First-principles data

According to r2SCAN meta-GGA, B2Co8YZr in Cmmm has a resistivity times mean free path along worst axis of 26.1 ×10⁻¹⁶ Ω m². According to r2SCAN meta-GGA, AuSn in Fddd has a resistivity times mean free path along worst axis of 9.60 ×10⁻¹⁶ Ω m². According to r2SCAN meta-GGA, In2Pd9Sb in P4/mmm has a resistivity times mean free path along worst axis of 18.2 ×10⁻¹⁶ Ω m². At the r2SCAN+rVV10 level, CLa6Te5 in C2/m shows a resistivity times mean free path along worst axis of 26.3 ×10⁻¹⁶ Ω m². According to r2SCAN meta-GGA, Ru2V3W in Cmmm has a resistivity times mean free path along worst axis of 11.5 ×10⁻¹⁶ Ω m². According to r2SCAN meta-GGA, AuCa2Zn6 in P-3m1 has a resistivity times mean free path along worst axis of 14.4 ×10⁻¹⁶ Ω m². According to r2SCAN meta-GGA, GaHfIrSc in P4mm has a resistivity times mean free path along worst axis of 16.1 ×10⁻¹⁶ Ω m². According to r2SCAN meta-GGA, ordered CoGa0.25Al0.75 in Pmmm has a resistivity times mean free path along worst axis of 26.2 ×10⁻¹⁶ Ω m² and a spin polarisation of current of 0.0 %.